formula	symmetry	method	remark	result
Mn2Ni2GeSb	P-4m2, No. 115	r2SCAN meta-GGA	-	total spin moment 7.41 μB/formula unit
intermetallic MnZn	Pm-3m, No. 221	r2SCAN meta-GGA	other calculations of this phase find no net moment	net magnetic moment 3.73 μB/formula unit
iron oxide (FeO)	C2/c, No. 15	r2SCAN+U	-	total magnetic moment per formula unit 0.00 μB
potassium zirconium telluride (K4ZrTe4)	P-42_1c, No. 114	DFT (PBE)	-	net magnetic moment 0.00 μB per formula unit
HfMoZrNbO8	P2	DFT-LDA	another spin order may be lower	total spin moment per formula unit 2.71 μB
CsKNaSb	P-6m2	DFT (PBE)	-	magnetic moment 0.00 μB/formula unit
intermetallic Th3IrPt2Al3	P-62m, No. 189	r2SCAN meta-GGA	-	total spin moment 0.00 μB per formula unit
Sc2Ti5B8O2	Immm, No. 71	r2SCAN meta-GGA	-	magnetic moment 0.00 μB per formula unit